SbScY (space group I4/mmm, no. 139)
functional: r2SCAN+rVV10
volume per atom: 26 Å³ per atom

hexagonal antiperovskite Ba3NSb, conduction electrons
functional: HSE06 + spin-orbit coupling
highest power factor normalised by the relaxation time at room temperature with a Seebeck coefficient of magnitude no less than 100 microvolts per K: 5.8 ×10¹⁰ W/(m K² s)
highest power factor normalised by the relaxation time at 600 K with a Seebeck coefficient of magnitude no less than 100 microvolts per K: 19 ×10¹⁰ W/(m K² s)

FeGaIr2PdTi2Zn (space group I212121, no. 24), ε = +2.4% along [100], all other strain components zero
functional: SevenNet-l3i5 (machine-learned potential)
remark: doubtful: it relaxed to a cell whose proportions differ from the given one's by over 8%
strain energy: 5.381 meV atom⁻¹
tension-positive uniaxial stress: 4.838 GPa

CrF8Na2Sc (space group Cmmm, no. 65)
functional: r2SCAN+U shifted to the HSE06 gap
refractive index at 589 nm for light polarized along a: 1.49
refractive index nb at 589 nm: 1.41
real part of the refractive index for E ∥ c at 589 nm: 1.47

CuNb16Pt (space group Cmmm, no. 65)
functional: HISS+SOC
calculated band gap: 0.0 eV

Na2SbF5 (sodium pentafluoroantimonate(III)) (space group P212121, no. 19)
functional: r2SCAN meta-GGA
incompressibility: 21 GPa

HfRu(111) grown on RbDyS2(10-14)
functional: r2SCAN+rVV10
shortest interfacial contact distance: 2.38 Å
interfacial dipole: 1.79 eV

MgP2Sc2 (space group P4/mbm, no. 127)
functional: r2SCAN meta-GGA
closest Sc–P contact distance: 2.63 Å
closest Mg–P contact distance: 2.67 Å

HfNa2SnTe4 (space group P2/m, no. 10)
functional: r2SCAN+rVV10
Re(ε) at 633 nm: 5.0
imaginary permittivity ε″ at 633 nm: 6.1

B11Li6O22Rb5 (space group C2, no. 5)
functional: r2SCAN meta-GGA
Froehlich coupling parameter of the electron polaron: 4.63
polaron binding energy E_pol (electron): 204 meV
polaron-renormalized electron effective mass: 2.1 m₀
hole Fröhlich coupling constant: 24.7
effective longitudinal optical phonon frequency: 41 meV

MnPd3Sb (space group P4/mmm, no. 123)
functional: r2SCAN meta-GGA
total DOS at the Fermi energy calculated with SOC: 0.62 per eV per atom

F6NaSnTl (space group P312, no. 149)
functional: HSE06 hybrid DFT
calculated band gap: 5.5 eV